First-principles data

r2SCAN meta-GGA run on cubic Mn₃Ni₉Ga₃Al (space group Pm3̄m) finished: colour CIELAB (L*) = 76, colour CIELAB (a*) = -2, colour CIELAB (b*) = 3, colour CIELAB (C*) = 3
r2SCAN meta-GGA run on orthorhombic Ag₂Au₆Sb (space group Cmmm) finished: colour CIELAB (L*) = 90, colour CIELAB (a*) = -2, colour CIELAB (b*) = 13, colour CIELAB (C*) = 13
r2SCAN meta-GGA run on cubic neodymium hexaboride (space group Pm3̄m) finished: colour CIELAB (L*) = 41, colour CIELAB (a*) = 13, colour CIELAB (b*) = -27, colour CIELAB (C*) = 30
r2SCAN meta-GGA run on tetragonal CaCr₂P₂ (space group I4/mmm) finished: colour CIELAB (L*) = 69, colour CIELAB (a*) = -2, colour CIELAB (b*) = 4, colour CIELAB (C*) = 5
r2SCAN meta-GGA run on tetragonal Sc₂AlSi₂ (space group P4/mbm) finished: colour CIELAB (L*) = 78, colour CIELAB (a*) = -1, colour CIELAB (b*) = -3, colour CIELAB (C*) = 3
r²SCAN+rVV10 run on hexagonal ZnIn₆Sb₂ (space group P6̄2m) finished: colour CIELAB (L*) = 91, colour CIELAB (a*) = 0.00, colour CIELAB (b*) = 0.00, colour CIELAB (C*) = 0.00
r2SCAN meta-GGA run on orthorhombic Ca₂Zn₂Al (space group Immm) finished: colour CIELAB (L*) = 86, colour CIELAB (a*) = -2, colour CIELAB (b*) = 9, colour CIELAB (C*) = 9
r2SCAN meta-GGA run on Nb2NiIr (space group P4/mmm) finished: colour CIELAB (L*) = 84, colour CIELAB (a*) = -1, colour CIELAB (b*) = 3, colour CIELAB (C*) = 3